Calculated properties

When Al2Pd3Ca (space group Imma) (ISPIN = 1) is calculated with r2SCAN meta-GGA, the ρ_calc is 6.47 g/cm³, the cohesive energy per atom is 4.48 eV per atom and the electronic DOS g(EF) is 0.246 per eV per atom.
We ran r2SCAN meta-GGA on tetragonal Fe2As (space group P4/nmm) and found that its ρ_calc is 7.94 g/cm³ and its cohesive energy per atom is 3.98 eV per atom.
We ran r2SCAN+D4 on As6Br6O4S2 (space group C2) and found that its ρ_calc is 3.34 g/cm³.
When Be2Co4KAs2 (space group P4/mmm) is calculated with r2SCAN meta-GGA, the ρ_calc is 5.57 g/cm³, the energy relative to competing phases is 103 meV per atom, the cohesive energy per atom is 3.87 eV per atom and the electronic DOS g(EF) is 0.51 per eV per atom.
We ran r2SCAN meta-GGA on MnCo3N (space group Pm-3m) and found that its ρ_calc is 7.76 g/cm³, its cohesive energy per atom is 4.59 eV per atom and its electronic DOS g(EF) is 0.217 per eV per atom.
We ran r2SCAN meta-GGA on Fe7Na4O12 (space group C2) and found that its ρ_calc is 4.59 g/cm³, its energy relative to competing phases is 87 meV per atom and its cohesive energy per atom is 4.75 eV per atom.
We ran r2SCAN+rVV10 on SnSrSe2 (space group Pm) and found that its ρ_calc is 5.44 g/cm³ and its cohesive energy per atom is 4.12 eV per atom.
When ThAsF (space group P4/nmm) is calculated with r2SCAN meta-GGA, the ρ_calc is 9.06 g/cm³, the energy relative to competing phases is 110 meV per atom, the cohesive energy per atom is 5.86 eV per atom and the electronic DOS g(EF) is 0.05 per eV per atom.
When RbTlI4 (space group I4mm) is calculated with r2SCAN meta-GGA, the ρ_calc is 4.60 g/cm³, the energy relative to competing phases is 22 meV per atom and the cohesive energy per atom is 2.15 eV per atom.
We ran r2SCAN meta-GGA on NiAg2Sr2O2Se2 (space group I4/mmm) and found that its ρ_calc is 6.52 g/cm³, its energy relative to competing phases is 22 meV per atom and its cohesive energy per atom is 4.24 eV per atom.
When TaMn2CoO6 (space group P1) is calculated with r2SCAN meta-GGA, the ρ_calc is 6.76 g/cm³ and the energy relative to competing phases is 67 meV per atom.
When hexagonal GaTe (space group P6_3/mmc) is calculated with r2SCAN+D4, the ρ_calc is 5.34 g/cm³ and the energy relative to competing phases is -85 meV per atom. In experiments on GaTe (monoclinic, C2/m), the density is 5.44 g/cm³.
We ran r2SCAN meta-GGA on Ga2Co4MoZr (space group P4/mmm) and found that its ρ_calc is 8.87 g/cm³, its energy relative to competing phases is 3 meV per atom, its cohesive energy per atom is 4.76 eV per atom and its electronic DOS g(EF) is 0.19 per eV per atom.
When BaH5B (space group P6_3mc) is calculated with r2SCAN meta-GGA, the ρ_calc is 3.35 g/cm³, the energy relative to competing phases is -16 meV per atom and the cohesive energy per atom is 3.36 eV per atom.
When ZrAs (space group P6_3/mmc) is calculated with r2SCAN meta-GGA, the ρ_calc is 6.59 g/cm³, the energy relative to competing phases is 63 meV per atom, the cohesive energy per atom is 5.55 eV per atom and the electronic DOS g(EF) is 0.54 per eV per atom.
We ran DFT (PBE) on PbPd2Tb2 (space group P4/mbm) and found that its ρ_calc is 10.65 g/cm³, its energy relative to competing phases is -39 meV per atom and its electronic DOS g(EF) is 0.58 per eV per atom.
We ran r2SCAN+rVV10 on PdMg2F6 (space group P-31m) and found that its ρ_calc is 4.06 g/cm³, its energy relative to competing phases is 144 meV per atom and its cohesive energy per atom is 4.40 eV per atom.
When NaAsS2 (space group Fdd2) is calculated with DFT (PBEsol), the ρ_calc is 3.20 g/cm³. Measurements on NaAsS2 (monoclinic, P21/c) find a density of 2.86 g/cm³ (directly measured density).
When PaCF (space group P6_3mc) is calculated with r2SCAN meta-GGA, the ρ_calc is 9.79 g/cm³, the energy relative to competing phases is 47 meV per atom and the cohesive energy per atom is 6.89 eV per atom.
We ran r2SCAN meta-GGA on Ta2CaLi2O7 (space group I4/mmm) and found that its ρ_calc is 6.27 g/cm³, its energy relative to competing phases is 31 meV per atom and its cohesive energy per atom is 6.44 eV per atom.
When InRhLa (space group P-62m) is calculated with r2SCAN meta-GGA, the ρ_calc is 8.49 g/cm³, the energy relative to competing phases is 15 meV per atom, the cohesive energy per atom is 4.73 eV per atom and the electronic DOS g(EF) is 0.78 per eV per atom.
We ran r2SCAN meta-GGA on Mg2NiMn3O8 (space group C2/m) and found that its ρ_calc is 4.54 g/cm³ and its cohesive energy per atom is 5.10 eV per atom.
When RbICl2 (space group R-3m) is calculated with r2SCAN+rVV10, the ρ_calc is 3.67 g/cm³, the energy relative to competing phases is 13 meV per atom and the cohesive energy per atom is 2.54 eV per atom.
We ran DFT (PBE) on NiCs2O2 (space group I4/mmm) and found that its ρ_calc is 4.31 g/cm³, its energy relative to competing phases is -64 meV per atom and its cohesive energy per atom is 3.62 eV per atom.